Computed values

Ag2MgGeO4 in Pc, temperature: 300 by Boltzmann equation in r2SCAN -> isotropic average of the lattice thermal conductivity at 300 K at the r2SCAN level 0.75 W m-1 K-1, smallest eigenvalue of the κ_L tensor at 300 K (r2SCAN-BTE) 0.66 W m-1 K-1, κ_L,max/κ_L,min at 300 K (r2SCAN, BTE) 1.24, average frequency-normalised phonon broadening at 300 K at the r2SCAN level 7.7 %, ratio of coherence conductivity κ_c to total lattice thermal conductivity κ_L at 300 K (BTE with the r2SCAN functional) 49.41 %
Sc2Sn3TeO12 in Cmm2, temperature: 300 by Boltzmann equation in r2SCAN -> isotropic average of the lattice thermal conductivity at 300 K at the r2SCAN level 20.1 W m-1 K-1, smallest eigenvalue of the κ_L tensor at 300 K (r2SCAN-BTE) 18.01 W m-1 K-1, κ_L,max/κ_L,min at 300 K (r2SCAN, BTE) 1.19, average phonon linewidth-to-frequency ratio at 300 K from the Boltzmann transport equation with r2SCAN 1.03 %, ratio of coherence conductivity κ_c to total lattice thermal conductivity κ_L at 300 K (BTE with the r2SCAN functional) 1.88 %